Simulation summary

Formula	Space group	Theory	Result
Ba$_2$ZrPdO$_6$	Fm-3m	LDA	cell volume V 525.1 Å³; number of atoms in the cell 40; volume per atom 13.13 Å³
Sc$_4$N$_3$	R-3m	r2SCAN	cell volume (hexagonal axes, Z = 3) 280.8 Å³; volume per atom 13.37 Å³
K4CdMn3F12	Cmmm	PBE+U	unit cell volume 643.6 Å³; number of formula units Z 2
ZrGe$_2$SiO$_8$	C2	PBE	conventional cell volume 422.7 Å³; number of atoms in the cell 24
Y$_{10}$Ge$_3$Bi$_3$	P-62m	r2SCAN+rVV10	volume of the unit cell 429.1 Å³; number of atoms in the cell 16
Ta3W3Ru2	Immm	r2SCAN	volume of the unit cell (16 atoms) 257.0 Å³
Li$_2$C$_2$O$_4$·10H$_2$O	P-1	r2SCAN+rVV10	volume of the unit cell (Z = 1) 288.4 Å³
NaY(CO3)2	Pmc21	HSE06	cell volume (Z = 2) 230.8 Å³
Y$_4$Po$_3$Te	Pm-3m	PET-MAD-S 1.6 (machine-learned potential)	unit-cell volume 248.4 Å³; number of atoms in the cell 8
K$_2$LaYO$_4$	P2/m	PBEsol	unit-cell volume 135.6 Å³; number of formula units Z 1
Zr$_{12}$Si$_8$SeS$_3$	P-1	LDA	volume of the conventional unit cell 821.3 Å³; number of formula units Z 2
ScNbRu$_4$	F-43m	r2SCAN	unit cell volume 377.6 Å³; number of atoms in the cell 24; volume per atom 15.73 Å³
Sr2HfRuO6	P4/mmm, #123	MACE-MPA-0 (machine-learned potential)	volume of the unit cell (Z = 1) 134.6 Å³
Ba$_{12}$La$_7$TmTi$_8$Nb$_8$O$_{60}$	P3m1	r2SCAN	unit-cell volume 1287 Å³; number of formula units Z 1
CsCl-type NbRu	-	MACE-MPA-0 (machine-learned potential)	volume of the conventional unit cell 32.27 Å³; number of atoms in the cell 2; volume per atom 16.14 Å³
B1 MgO	-	r2SCAN+rVV10	volume of the unit cell (8 atoms) 73.36 Å³
MgSn$_3$O$_4$	Cm	PBE+D3(BJ)	cell volume 255.3 Å³; number of atoms in the cell 16
Be$_5$Al$_3$B$_4$	P-43m	r2SCAN	unit-cell volume (12 atoms) 115.7 Å³
GaMoO$_2$	P2$_1$/m	r2SCAN	unit-cell volume (Z = 18) 859.0 Å³
fcc Pd	-	PBEsol	volume of the unit cell (4 atoms) 58.11 Å³; volume per atom 14.53 Å³
NbAl$_2$	P6/mmm	LDA	unit cell volume (3 atoms) 47.08 Å³
AcBiTe	I4/mmm	r2SCAN	unit cell volume (Z = 4) 428.8 Å³
HTlO$_2$	Pa-3	PET-OMat-S+D3(BJ) (machine-learned potential)	volume of the conventional unit cell 173.3 Å³; number of formula units Z 4; volume per atom 10.83 Å³
orthorhombic ZnGeN$_2$	-	PBEsol	cell volume 181.0 Å³; number of atoms in the cell 16; volume per atom 11.31 Å³